Compound & Symmetry & Theory & Remark & Magnetic moment [μB per formula unit] \\
\hline
potassium hexafluoroplatinate(IV) (K$_{2}$PtF$_{6}$) & Pnnm & r²SCAN+rVV10 & - & 0.00 \\
Ba$_{2}$GdMoO$_{6}$ & C2/m & r²SCAN+U & - & 0.00 \\
Ba$_{2}$AgAuSb$_{2}$ & P-6m2 & DFT (PBE) & - & 0.00 \\
V$_{7}$TlO$_{12}$ & C2/m & r2SCAN meta-GGA & another spin order may be lower & 12.0 \\
cobalt orthosilicate (Co$_{2}$SiO$_{4}$) & Pnma & MS2 & - & 0.00 \\
Mn2FeGeN & P4/mmm & r2SCAN meta-GGA & - & 2.68 \\
MoReS2Se2 & P-6m2 & DFT (PBE) & another spin order may be lower & 0.51 \\
Sc$_{2}$Co$_{3}$Au$_{4}$ & Fmmm & BEEF-vdW & another spin order may be lower & 3.39 \\
Y$_{3}$Mg & P6$_{3}$/mmc & r2SCAN meta-GGA & - & 0.00 \\
KPdNiF$_{5}$ & Imma & PBE+U & - & 0.00 \\
BaMn2Sb2 & I4/mmm & r²SCAN+D4 & in its own antiferromagnetic order & 0.00 \\
HfVO4 & Cm & PW91 & another spin order may be lower & 1.00 \\
ScBi$_{2}$FeO$_{6}$ & R3 & LAK & another spin order may be lower & 4.95 \\
In$_{8}$SbP$_{7}$ & P3m1 & r²SCAN+rVV10 & - & 0.00 \\
full-Heusler Pd$_{2}$MnSn & - & optB88-vdW & - & 4.15 \\
CrTi$_{2}$MoN$_{4}$ & R3m & r2SCAN meta-GGA & another spin order may be lower & 2.41 \\